Simulation summary

Na4NiPtSe4 [Cm, #8] / GGA-PBEsol / conventional cell volume 433.9 Å³ / number of atoms in the cell 20
CuGaAsCl [I2_12_12_1, #24] / PET-MAD-S 1.6 (machine-learned potential) / volume of the unit cell 352.6 Å³ / number of atoms in the cell 16